Simulation summary

CaAl2HfO6 in P4/mmm
functional: r2SCAN
volume of the unit cell: 96.42 Å³
number of formula units Z: 1

HfPt2Se8Sn in #10
functional: MACE-MPA-0+D3(BJ) (machine-learned potential)
volume of the unit cell (Z = 1): 275.3 Å³

TaNbN2 in P-6m2
functional: PBE+rVV10L
volume of the unit cell: 42.69 Å³
number of formula units Z: 1

RuCu3 in R-3m
functional: PET-OMat-S (machine-learned potential)
volume of the unit cell (hexagonal axes, 12 atoms): 150.1 Å³
volume per atom: 12.51 Å³

BiAlCrO6 in P42nm
functional: r2SCAN
volume of the unit cell (Z = 2): 190.1 Å³

YNiC2 in Amm2
functional: MACE-MPA-0 (machine-learned potential)
volume of the unit cell (Z = 2): 99.21 Å³

MgPb2Sn2Te5 in #160
functional: TM
volume of the unit cell (hexagonal axes, 30 atoms): 932.4 Å³

BaS3 in #41
functional: r2SCAN+rVV10
volume of the unit cell: 445.0 Å³
number of atoms in the cell: 16

CdHg2SeTe2 in #8
functional: PBEsol
volume of the unit cell (12 atoms): 388.6 Å³

BZr2 in #187
functional: r2SCAN
volume of the unit cell (12 atoms): 202.6 Å³
volume per atom: 16.88 Å³

Al6Ge5 in #167
functional: r2SCAN
volume of the unit cell (hexagonal axes): 1326 Å³
number of formula units Z: 6

Al3CoGaRuSc3 in #174
functional: optPBE-vdW
volume of the unit cell (Z = 1): 152.4 Å³